Calculated properties

Mn3Ni2N (manganese nickel nitride) (P4132, #213)
functional: DFT-r2SCAN
unit cell volume: 264.2 Å³
number of formula units Z: 4
volume per atom: 11.01 Å³

ZnHg3TeSe3 (Cm, #8)
functional: Stillinger-Weber (force field)
cell volume: 449.0 Å³
number of formula units Z: 2

GaNbO4 (gallium niobium oxide) (F-43m, #216)
functional: DFT-r2SCAN
unit cell volume (Z = 4): 599.3 Å³

TeO3 (Im-3)
functional: DFT-r2SCAN
unit-cell volume: 385.0 Å³
number of atoms in the cell: 32

Pb2Zr2Se3Te3 (Amm2)
functional: DFT (LDA)
volume of the conventional unit cell: 617.9 Å³
number of formula units Z: 2
volume per atom: 30.90 Å³

Hf4Zn2In5 (P2/m)
functional: SevenNet-l3i5 (machine-learned potential)
volume of the unit cell (Z = 1): 230.4 Å³
volume per atom: 20.94 Å³

intermetallic Pt2Al3 (I4/mmm, #139)
functional: DFT-HSE06
unit cell volume (10 atoms): 147.0 Å³

CaTiO3 (R3c)
functional: DFT-r2SCAN
conventional cell volume (hexagonal axes): 340.2 Å³
number of formula units Z: 6
volume per atom: 11.34 Å³

GeOF2 (Pna21, #33)
functional: DFT-HSE06
unit cell volume (Z = 4): 279.7 Å³

TiIrPd2Si4 (Pm)
functional: SevenNet-l3i5 (machine-learned potential)
unit cell volume (Z = 1): 118.6 Å³

chalcopyrite CuGaSe2 (I-42d, #122)
functional: DFT-PBE
unit cell volume (Z = 4): 363.3 Å³
volume per atom: 22.70 Å³

Hf6CNO (P312)
functional: DFT-HSE06
conventional cell volume: 140.5 Å³
number of formula units Z: 1